Calculations on In2Se3 in I41/amd, #141 with r2SCAN+rVV10 yield a volume of the unit cell (Z = 16) of 2171 Å³ and a volume per atom of 27.14 Å³.
With r2SCAN+rVV10+SOC, we obtain for Zn2MoWS8 in P2, #3 a volume of the unit cell of 245.4 Å³ and a number of formula units Z of 1.
With SevenNet-l3i5+D3(BJ) (machine-learned potential), we obtain for CuNbO3 in R-3c, #167 a unit cell volume (hexagonal axes, Z = 6) of 337.1 Å³.
With r²SCAN, we obtain for fcc Hf a conventional cell volume (4 atoms) of 90.26 Å³.
Calculations on CuAl in P-6m2 with GGA-PBE yield a unit cell volume of 27.44 Å³ and a number of atoms in the cell of 2.
Calculations on RbCd2BO3BrCl in R3, #146 with r²SCAN yield a cell volume (hexagonal axes, Z = 3) of 713.1 Å³.
Calculations on LiAg3O2 in Ibam, #72 with PBEsol+D3 yield a unit cell volume of 319.2 Å³ and a number of formula units Z of 4.
Calculations on CuHgInTe3 in C2221, #20 with r2SCAN+rVV10 yield a unit cell volume (Z = 4) of 752.6 Å³.
With PBEsol+D3, we obtain for RbMgCl3 in Pm-3m, #221 a unit cell volume (5 atoms) of 121.4 Å³.
With rev-vdW-DF2, we obtain for half-Heusler ZrNiGe in F-43m a cell volume (Z = 4) of 201.4 Å³.
With r2SCAN+D4, we obtain for MoTeS in Pnma a cell volume of 261.6 Å³ and a number of formula units Z of 4.
Calculations on Li2PdH4 in I4/mmm, #139 with r²SCAN yield a cell volume V of 131.9 Å³ and a number of atoms in the cell of 14.
With PET-OMat-S (machine-learned potential), we obtain for WV4 in P-1, #2 a unit-cell volume of 69.90 Å³, a number of formula units Z of 1 and a volume per atom of 13.98 Å³.
Calculations on InAgO in Cmme with GGA-PBE yield a unit cell volume of 249.1 Å³ and a number of formula units Z of 4.
Calculations on Na5TlIn2Ga2 in I-4, #82 with r²SCAN yield a volume of the unit cell of 952.4 Å³ and a number of formula units Z of 4.
With HSE, we obtain for Ca2NbO4 in I4/mmm, #139 a cell volume V of 187.8 Å³, a number of formula units Z of 2 and a volume per atom of 13.42 Å³.